First-principles data

| Formula | Space group | Method | Reflectance at 450 nm [%] | Reflectance at 550 nm [%] | Reflectance at 633 nm [%] | Reflectance at 650 nm [%] |
|---|---|---|---|---|---|---|
| Ti$_5$Ru$_4$Cu intermetallic | #123 | r2SCAN | 59 | 55 | 56 | 55 |
| V$_5$Mo$_4$Au intermetallic | #123 | r2SCAN | 56 | 60 | 61 | 62 |
| BaLaAg$_2$ intermetallic | #123 | r2SCAN | 42 | 44 | 44 | 43 |
| La2IrPt4Ga3 | P-4m2 | r2SCAN | 46 | 54 | 60 | 61 |